Calculated properties

At the r2SCAN+U+rVV10 level, Tl3In3CrBr8 (No. 12) shows a Cr–Br nearest-neighbor distance of 2.59 angstrom, an In–Br nearest-neighbor distance of 3.23 angstrom and a Tl–Br nearest-neighbor distance of 3.26 angstrom. At the r2SCAN level, Co3Si (No. 194) shows a shortest Co–Co distance of 2.42 angstrom and a Co–Si nearest-neighbor distance of 2.46 angstrom. At the r2SCAN level, Au2PdIn (No. 123) shows a shortest Au–Au distance of 2.88 angstrom and a Pd–In nearest-neighbor distance of 2.88 angstrom. According to r2SCAN+U+rVV10, BaMnSn2Br8 (P-1) has a Mn–Br nearest-neighbor distance of 2.65 angstrom, a Sn–Br nearest-neighbor distance of 2.69 angstrom and a Ba–Br nearest-neighbor distance of 3.24 angstrom. At the r2SCAN level, CaPt6B2 (No. 191) shows a Pt–B nearest-neighbor distance of 2.13 angstrom and a Ca–Pt nearest-neighbor distance of 3.09 angstrom. According to r2SCAN, EuSb2O6 (No. 162) has a Sb–O nearest-neighbor distance of 2.01 angstrom and a Eu–O nearest-neighbor distance of 2.51 angstrom. According to r2SCAN+U+rVV10, Cs3Cu2HgCl9 (No. 164) has a Cu–Cl nearest-neighbor distance of 2.44 angstrom, a Hg–Cl nearest-neighbor distance of 2.63 angstrom and a Cs–Cl nearest-neighbor distance of 3.52 angstrom. At the r2SCAN level, Mg2In12Sn5 (No. 12) shows a shortest In–In distance of 2.99 angstrom, an In–Sn nearest-neighbor distance of 3.00 angstrom and a Mg–In nearest-neighbor distance of 3.01 angstrom. According to r2SCAN, Ba2Ni4Ga3Si (No. 115) has a Ni–Ga nearest-neighbor distance of 2.34 angstrom, a Ni–Si nearest-neighbor distance of 2.34 angstrom and a Ba–Ni nearest-neighbor distance of 3.44 angstrom. At the r2SCAN+U+rVV10 level, Rb2Mn2InCl7 (No. 139) shows a Mn–Cl nearest-neighbor distance of 2.50 angstrom, a Rb–Cl nearest-neighbor distance of 3.24 angstrom and an In–Cl nearest-neighbor distance of 3.49 angstrom. According to r2SCAN, Mg5Pd4Ag (No. 123) has a Mg–Pd nearest-neighbor distance of 2.73 angstrom and a Mg–Ag nearest-neighbor distance of 2.87 angstrom. According to r2SCAN, Ca3ZrTa3N8 (No. 166) has a Ta–N nearest-neighbor distance of 2.12 angstrom, a Zr–N nearest-neighbor distance of 2.18 angstrom and a Ca–N nearest-neighbor distance of 2.43 angstrom. At the r2SCAN level, Y3InS6 (No. 58) shows an In–S nearest-neighbor distance of 2.45 angstrom and an Y–S nearest-neighbor distance of 2.73 angstrom. At the r2SCAN level, Ca3AgGa3Ge2 (No. 189) shows a Ga–Ge nearest-neighbor distance of 2.72 angstrom, an Ag–Ga nearest-neighbor distance of 2.79 angstrom and a Ca–Ag nearest-neighbor distance of 2.99 angstrom. According to r2SCAN, SrAgF4 (No. 12) has an Ag–F nearest-neighbor distance of 2.10 angstrom and a Sr–F nearest-neighbor distance of 2.48 angstrom. At the r2SCAN level, La3Pd7P4 (No. 12) shows a Pd–P nearest-neighbor distance of 2.41 angstrom, a La–Pd nearest-neighbor distance of 2.79 angstrom and a La–P nearest-neighbor distance of 3.05 angstrom. At the r2SCAN+rVV10 level, KUS2 (No. 166) shows a U–S nearest-neighbor distance of 2.82 angstrom and a K–S nearest-neighbor distance of 3.17 angstrom. At the r2SCAN+U level, Li2TiVO4 (No. 10) shows a Ti–O nearest-neighbor distance of 1.97 angstrom, a Li–O nearest-neighbor distance of 2.06 angstrom and a V–O nearest-neighbor distance of 2.07 angstrom. At the r2SCAN level, Cu4AuGa (No. 59) shows a shortest Cu–Cu distance of 2.53 angstrom, a Cu–Ga nearest-neighbor distance of 2.58 angstrom and an Au–Ga nearest-neighbor distance of 2.64 angstrom. According to r2SCAN, Na3CeRh2Se6 (No. 12) has a Rh–Se nearest-neighbor distance of 2.55 angstrom, a Na–Se nearest-neighbor distance of 2.82 angstrom and a Ce–Se nearest-neighbor distance of 2.91 angstrom. At the r2SCAN+rVV10 level, Rb2NaBiCl6 (No. 14) shows a Bi–Cl nearest-neighbor distance of 2.70 angstrom, a Na–Cl nearest-neighbor distance of 2.73 angstrom and a Rb–Cl nearest-neighbor distance of 3.27 angstrom. According to r2SCAN+U, iron(II) titanate (No. 9) has a Ti–O nearest-neighbor distance of 1.85 angstrom and a Fe–O nearest-neighbor distance of 2.01 angstrom. At the r2SCAN+U level, Cs2InPuBr6 (No. 14) shows a Pu–Br nearest-neighbor distance of 2.87 angstrom, an In–Br nearest-neighbor distance of 3.21 angstrom and a Cs–Br nearest-neighbor distance of 3.65 angstrom. At the r2SCAN level, Ba2Tb2Cu2Ti2O11 (No. 123) shows a Ti–O nearest-neighbor distance of 1.86 angstrom, a Cu–O nearest-neighbor distance of 1.94 angstrom, a Tb–O nearest-neighbor distance of 2.41 angstrom and a Ba–O nearest-neighbor distance of 2.77 angstrom. According to r2SCAN, Sc3MgHf (No. 11) has a Sc–Hf nearest-neighbor distance of 3.12 angstrom and a Sc–Mg nearest-neighbor distance of 3.18 angstrom. At the r2SCAN level, LaNi2Si2 (No. 139) shows a Ni–Si nearest-neighbor distance of 2.33 angstrom and a La–Ni nearest-neighbor distance of 3.17 angstrom. At the r2SCAN level, Ba2In7Ga (No. 115) shows a shortest In–In distance of 2.84 angstrom, an In–Ga nearest-neighbor distance of 2.89 angstrom and a Ba–In nearest-neighbor distance of 3.79 angstrom. At the r2SCAN level, Gd5Ga3 (No. 130) shows a shortest Ga–Ga distance of 2.56 angstrom and a Gd–Ga nearest-neighbor distance of 3.06 angstrom. According to r2SCAN+rVV10, C32H40N2S2 (No. 2) has a C–H nearest-neighbor distance of 1.08 angstrom, a C–N nearest-neighbor distance of 1.33 angstrom, a shortest C–C distance of 1.38 angstrom and a C–S nearest-neighbor distance of 1.73 angstrom. According to r2SCAN+rVV10, AlNb4Te8 (No. 160) has an Al–Te nearest-neighbor distance of 2.63 angstrom and a Nb–Te nearest-neighbor distance of 2.71 angstrom. At the r2SCAN level, Ni2PtSi4 (No. 166) shows a Ni–Si nearest-neighbor distance of 2.28 angstrom and a Ni–Pt nearest-neighbor distance of 2.52 angstrom. According to r2SCAN+rVV10, Rb4Pa3PuS12 (No. 229) has a Pu–S nearest-neighbor distance of 2.60 angstrom, a Pa–S nearest-neighbor distance of 2.61 angstrom and a Rb–S nearest-neighbor distance of 3.69 angstrom.